Calculated properties

Ti₂Pt₃Zn₂ [R-3m]; r²SCAN; occupation n_3d per Ti atom 2.9; titanium 3d band centre (filled states only, Fermi level at zero) -2.87 eV; occupation n_5d per Pt atom 9.0; platinum 5d band centre (filled states only, Fermi level at zero) -4.28 eV; occupation n_3d per Zn atom 10; zinc 3d band centre (filled states only, Fermi level at zero) -7.59 eV
PdCrSe₄ [C2/m]; r2SCAN+rVV10; occupation n_4d per Pd atom 8.7; palladium 4d band centre (filled states only, Fermi level at zero) -3.79 eV; occupation n_3d per Cr atom 4.8; chromium 3d band centre (filled states only, Fermi level at zero) -1.93 eV; occupation n_4p per Se atom 4.3; selenium 4p band centre (filled states only, Fermi level at zero) -2.88 eV
NaTl₃Ce₂Se₆ [C2/m]; r2SCAN+rVV10; occupation n_6s per Tl atom 1.9; DOS-weighted average of E − E_VBM over occupied Tl 6s states -4.21 eV; occupation n_6p per Tl atom 1.0; occupation n_5d per Ce atom 2.1; occupation n_4f per Ce atom 1.0; DOS-weighted average of E − E_VBM over occupied Ce 4f states -0.94 eV
BaCuGa [P2₁3]; r²SCAN; occupation n_5p per Ba atom 6.0; barium 5p band centre (filled states only, Fermi level at zero) -13.87 eV; occupation n_3d per Cu atom 9.7; copper 3d band centre (filled states only, Fermi level at zero) -3.11 eV; occupation n_4s per Ga atom 1.6; gallium 4s band centre (filled states only, Fermi level at zero) -6.00 eV
CsCl-type AuCd; r²SCAN; occupation n_5d per Au atom 9.8; gold 5d band centre (filled states only, Fermi level at zero) -4.72 eV; occupation n_4d per Cd atom 10; cadmium 4d band centre (filled states only, Fermi level at zero) -9.43 eV
praseodymium bismuthide [P4/mmm]; r2SCAN+rVV10; occupation n_5d per Pr atom 2.2; praseodymium 5d band centre (filled states only, Fermi level at zero) -1.98 eV; occupation n_6s per Bi atom 1.7; bismuth 6s band centre (filled states only, Fermi level at zero) -10.95 eV; occupation n_6p per Bi atom 3.5; bismuth 6p band centre (filled states only, Fermi level at zero) -2.56 eV
Ca₄CeTh₃As₈ [R-3m]; r2SCAN+rVV10; occupation n_5d per Ce atom 2.2; occupation n_4f per Ce atom 1.0; DOS-weighted average of E − E_VBM over occupied Ce 4f states -0.60 eV; occupation n_6d per Th atom 2.5; occupation n_5f per Th atom 0.5; DOS-weighted average of E − E_VBM over occupied Th 5f states -0.91 eV
Y2Cu6Ga [P-3m1]; r²SCAN; occupation n_4d per Y atom 2.3; yttrium 4d band centre (filled states only, Fermi level at zero) -2.50 eV; occupation n_3d per Cu atom 9.7; copper 3d band centre (filled states only, Fermi level at zero) -3.16 eV; occupation n_4s per Ga atom 1.2; gallium 4s band centre (filled states only, Fermi level at zero) -6.86 eV
Ba₂RhPt₃Ga₄ [P-4m2]; r²SCAN; occupation n_5p per Ba atom 5.9; barium 5p band centre (filled states only, Fermi level at zero) -13.26 eV; occupation n_4d per Rh atom 8.5; rhodium 4d band centre (filled states only, Fermi level at zero) -2.30 eV; occupation n_5d per Pt atom 9.1; platinum 5d band centre (filled states only, Fermi level at zero) -3.45 eV
EuHfRh₂ [P4/mmm]; r²SCAN; occupation n_4d per Rh atom 8.3; rhodium 4d band centre (filled states only, Fermi level at zero) -2.70 eV
C9H13NO4 [Cc]; r2SCAN+rVV10; occupation n_2p per C atom 2.7; DOS-weighted average of E − E_VBM over occupied C 2p states -5.02 eV; occupation n_1s per H atom 0.6; DOS-weighted average of E − E_VBM over occupied H 1s states -6.30 eV; occupation n_2p per O atom 4.7; DOS-weighted average of E − E_VBM over occupied O 2p states -3.79 eV
AgBiCo₂F₈ [Cmmm]; r2SCAN+U; occupation n_4d per Ag atom 9.9; DOS-weighted average of E − E_VBM over occupied Ag 4d states -1.05 eV; occupation n_6s per Bi atom 1.9; DOS-weighted average of E − E_VBM over occupied Bi 6s states -8.95 eV; occupation n_6p per Bi atom 0.9; DOS-weighted average of E − E_VBM over occupied Bi 6p states -5.92 eV
Mg4PtZn2 [R-3m]; r²SCAN; occupation n_5d per Pt atom 9.4; platinum 5d band centre (filled states only, Fermi level at zero) -3.69 eV; occupation n_3d per Zn atom 10; zinc 3d band centre (filled states only, Fermi level at zero) -7.88 eV
Am₂Sn₂O₇ [Fd-3m]; r²SCAN; occupation n_6d per Am atom 1.1; DOS-weighted average of E − E_VBM over occupied Am 6d states -4.69 eV; occupation n_5f per Am atom 6.2; DOS-weighted average of E − E_VBM over occupied Am 5f states -0.89 eV; occupation n_5s per Sn atom 0.6; DOS-weighted average of E − E_VBM over occupied Sn 5s states -8.11 eV
wurtzite beryllium telluride; r²SCAN; occupation n_5s per Te atom 1.4; DOS-weighted average of E − E_VBM over occupied Te 5s states -11.30 eV; occupation n_5p per Te atom 4.1; DOS-weighted average of E − E_VBM over occupied Te 5p states -2.91 eV
Rb2TlUTe4 [P2/m]; r2SCAN+rVV10; occupation n_4p per Rb atom 6.0; rubidium 4p band centre (filled states only, Fermi level at zero) -11.41 eV; occupation n_6s per Tl atom 1.8; thallium 6s band centre (filled states only, Fermi level at zero) -4.63 eV; occupation n_6p per Tl atom 1.3; occupation n_6d per U atom 2.5
Cr₃Nb(PO₄)₆ [R3]; r2SCAN+U; occupation n_2p per O atom 4.9; DOS-weighted average of E − E_VBM over occupied O 2p states -3.39 eV
C₂₆H₂₆S₂ [P-1]; r2SCAN+rVV10; occupation n_2p per C atom 3.1; occupation n_1s per H atom 0.7; DOS-weighted average of E − E_VBM over occupied H 1s states -5.80 eV; occupation n_3p per S atom 4.0; DOS-weighted average of E − E_VBM over occupied S 3p states -3.92 eV
C₁₂H₂₂Er₂O₂₃ [P1]; r2SCAN+rVV10; occupation n_2p per O atom 4.8; DOS-weighted average of E − E_VBM over occupied O 2p states -3.25 eV
Ta₃C [R-3m]; r²SCAN; occupation n_5d per Ta atom 3.9; tantalum 5d band centre (filled states only, Fermi level at zero) -2.58 eV; occupation n_2p per C atom 3.3; carbon 2p band centre (filled states only, Fermi level at zero) -4.87 eV
Rb₂CeCl₈ [C2/m]; r2SCAN+rVV10; occupation n_4p per Rb atom 6.0; DOS-weighted average of E − E_VBM over occupied Rb 4p states -8.84 eV; occupation n_5d per Ce atom 2.0; occupation n_4f per Ce atom 1.0; DOS-weighted average of E − E_VBM over occupied Ce 4f states -1.02 eV; occupation n_3p per Cl atom 5.3
lanthanum platinum borocarbide [I4/mmm]; r²SCAN; occupation n_5d per La atom 1.9; lanthanum 5d band centre (filled states only, Fermi level at zero) -3.79 eV; occupation n_4f per La atom 0.2; lanthanum 4f band centre (filled states only, Fermi level at zero) -2.54 eV; occupation n_5d per Pt atom 8.7; platinum 5d band centre (filled states only, Fermi level at zero) -4.50 eV
CaLaRh₄Ge₄ [P4/mmm]; r²SCAN; occupation n_4s per Ge atom 1.4; germanium 4s band centre (filled states only, Fermi level at zero) -9.38 eV; occupation n_4p per Ge atom 2.8; germanium 4p band centre (filled states only, Fermi level at zero) -3.68 eV
Ta₄WIr₅ [P4/mmm]; r²SCAN; occupation n_5d per Ta atom 4.0; tantalum 5d band centre (filled states only, Fermi level at zero) -2.90 eV; occupation n_5d per W atom 4.9; tungsten 5d band centre (filled states only, Fermi level at zero) -3.23 eV; occupation n_5d per Ir atom 7.9; iridium 5d band centre (filled states only, Fermi level at zero) -3.44 eV
AuGaSn [F-43m]; r²SCAN; occupation n_5d per Au atom 9.5; gold 5d band centre (filled states only, Fermi level at zero) -5.66 eV; occupation n_4s per Ga atom 1.4; gallium 4s band centre (filled states only, Fermi level at zero) -5.95 eV; occupation n_4p per Ga atom 2.0; gallium 4p band centre (filled states only, Fermi level at zero) -4.05 eV
Ti4SbAsN2 [P-6m2]; r²SCAN; occupation n_3d per Ti atom 2.8; titanium 3d band centre (filled states only, Fermi level at zero) -2.67 eV; occupation n_5s per Sb atom 1.6; antimony 5s band centre (filled states only, Fermi level at zero) -10.26 eV; occupation n_5p per Sb atom 3.5; antimony 5p band centre (filled states only, Fermi level at zero) -3.93 eV
Ba2Pa2O7 [Imma]; r²SCAN; occupation n_5p per Ba atom 5.9; DOS-weighted average of E − E_VBM over occupied Ba 5p states -10.74 eV; occupation n_6d per Pa atom 1.6; DOS-weighted average of E − E_VBM over occupied Pa 6d states -2.89 eV; occupation n_5f per Pa atom 1.5; DOS-weighted average of E − E_VBM over occupied Pa 5f states -1.62 eV
Sr₂TeCl₂ [P-3m1]; r2SCAN+rVV10; occupation n_5s per Te atom 1.8; DOS-weighted average of E − E_VBM over occupied Te 5s states -9.23 eV; occupation n_5p per Te atom 5.4; DOS-weighted average of E − E_VBM over occupied Te 5p states -0.71 eV; occupation n_3p per Cl atom 5.8; DOS-weighted average of E − E_VBM over occupied Cl 3p states -3.43 eV
Y₃Zn₂In₃ [Cmcm]; r²SCAN; occupation n_4d per Y atom 2.1; yttrium 4d band centre (filled states only, Fermi level at zero) -1.77 eV; occupation n_3d per Zn atom 9.9; zinc 3d band centre (filled states only, Fermi level at zero) -7.44 eV; occupation n_5s per In atom 1.2; indium 5s band centre (filled states only, Fermi level at zero) -5.90 eV
La₄Ni₂Ag₅ [P2/m]; r²SCAN; occupation n_4d per Ag atom 9.8; silver 4d band centre (filled states only, Fermi level at zero) -5.19 eV
ordered Cd₀.₅Zn₀.₅Te₀.₅Se₀.₅ [P3m1]; r2SCAN+rVV10; occupation n_5p per Te atom 5.1; DOS-weighted average of E − E_VBM over occupied Te 5p states -2.36 eV; occupation n_4p per Se atom 5.1; DOS-weighted average of E − E_VBM over occupied Se 4p states -3.19 eV
ZrPd₇ [Fm-3m]; r²SCAN; occupation n_4d per Zr atom 2.7; zirconium 4d band centre (filled states only, Fermi level at zero) -3.46 eV; occupation n_4d per Pd atom 9.3; palladium 4d band centre (filled states only, Fermi level at zero) -2.75 eV